Computed values

monoclinic Se₅Ta₂ (C2/c, #15) by r2SCAN => mean distance between the Se site and its first-shell neighbors 2.595 angstrom